Calculated properties

r2SCAN run on BaCoN in #62, neutral N-site vacancy, N-rich finished: defect formation energy = 2.76 eV
r2SCAN run on Bi2(SeO4)(TeO3)2 in C2/c finished: n(Te 5p) per atom summed over filled states = 1.9, centre of gravity of the occupied Te 5p states with respect to the top of the valence band = -3.78 eV, n(Se 4p) per atom summed over filled states = 1.4, centre of gravity of the occupied Se 4p states with respect to the top of the valence band = -5.56 eV, n(O 2p) per atom summed over filled states = 5.0, centre of gravity of the occupied O 2p states with respect to the top of the valence band = -2.39 eV
r2SCAN run on Rh2VGe in #139 finished: resistivity–mean free path product along the worst axis = 33.4 ×10⁻¹⁶ Ω m², transport spin polarization P_t = -14 %
r²SCAN+rVV10 with HSE06 band edges run on film of Pm-3m HfIr3 (100) on I-4 Hg2GeSe4 (001) (remark: this method failed a lab check: a barrier's change between two metals on one substrate) finished: n-type Schottky barrier = 0.64 eV, p-type Schottky barrier = 0.48 eV
r²SCAN+SOC run on AgIn3Se5 in #1, holes (remark: The undoped crystal's own electrons and holes change the coefficient by 10 μV/K or more up to 10¹⁸ per cm³ at 900 K, and the second set's often at heavier doping and lower temperature too. Those values hang on the gap, and on giving electrons and holes the same relaxation time. r2SCAN usually makes a gap too narrow. HSE06 gives these bands a gap of 1.28 eV) finished: S (600 K, doping 1e+18 cm⁻³) = 624 uV/K, S (600 K, doping 1e+19 cm⁻³) = 428 uV/K, S (600 K, doping 1e+20 cm⁻³) = 247 uV/K, S (600 K, doping 1e+21 cm⁻³) = 106 uV/K
r2SCAN run on amorphous ZrO2/crystalline Hf3Al interface, interfacial oxygen 2 nm⁻² (remark: a learned potential made the glass) finished: work function of the separated electrode = 3.750 eV, work of separation with slabs frozen at the interface geometry = 4.573 J m⁻²
r²SCAN, with HSE06's ε∞ run on NiTaVO6 in C2/m finished: ε(0) = 22.7
r²SCAN+rVV10 run on melt-quenched amorphous GeSbTeSe (atomic ratio Ge:Sb:Te:Se = 30:15:18:37) (remark: a learned potential made the glass; this method failed its lab check; its conductivities tend to be low) finished: vibrational thermal conductivity at 600 K in the Allen–Feldman model = 0.164 W/(m·K)
r²SCAN+rVV10 shifted to the HSE06 gap run on TiS2 in P63/mmc finished: refractive index perpendicular to the c axis at 589 nm = 4.21, RI at 589 nm (along c) = 3.22 [experiment: TiS2 (P-3m1): refractive index = 3.79 (at 589 nm, only one index listed)]
PBEsol run on LaYIn2Sc4Te4 in I4mm (remark: doubtful: the cell and its end members may not have kept one structure) finished: energy relative to the composition-weighted average of YInSc2Te2 and LaInSc2Te2 in their P4mm forms = 2.845 meV atom⁻¹
r²SCAN+SOC run on Na3LiAg4F8 in #12 finished: valence-band spin-splitting energy = 0.00 meV, VB spin-splitting coefficient α = 0.00 eV Å, conduction-band spin splitting = 0.00 meV, coefficient α of the linear-in-k spin splitting in the conduction band = 0.00 eV Å
TM run on Hf4S3Se4Te in Pm, neutral Li interstitial, 24-atom cell, from the pure elements (remark: doubtful: it includes the strain energy of another functional's geometry) finished: defect formation energy = -1.52 eV
r2SCAN run on La2Zn3Ga4Al in #115 finished: free-carrier plasma frequency = 3.93 eV, √⟨v_F²⟩ = 6.69 ×10⁵ m/s, ρ_0 × λ = 24.2 ×10⁻¹⁶ Ω m², minimum plasma energy ħω_p = 2.37 eV, max. plasma freq. = 4.51 eV, best-axis ρλ = 19.5 ×10⁻¹⁶ Ω m²
r²SCAN+rVV10 with HSE06 band edges run on Cmcm InPO4 (011)/Pbcn Rh2O3 (100) heterojunction finished: band offset VBM(film) − VBM(substrate) = -1.72 eV, band offset CBM(film) − CBM(substrate) = 0.24 eV
r2SCAN run on Fe3Pd2 in #123 finished: free-carrier plasma frequency = 6.19 eV, √⟨v_F²⟩ = 5.41 ×10⁵ m/s, ρ_0 × λ = 9.73 ×10⁻¹⁶ Ω m², minimum plasma energy ħω_p = 5.94 eV, max. plasma freq. = 6.32 eV, best-axis ρλ = 8.12 ×10⁻¹⁶ Ω m²
r2SCAN run on antiperovskite Fe4N finished: interband part of Im ε(ω) at a photon energy of 0.5 eV = 69, interband part of Im ε(ω) at a photon energy of 0.75 eV = 34, interband part of Im ε(ω) at a photon energy of 1 eV = 30, interband part of Im ε(ω) at a photon energy of 1.25 eV = 22, interband part of Im ε(ω) at a photon energy of 1.5 eV = 20, interband part of Im ε(ω) at a photon energy of 2 eV = 18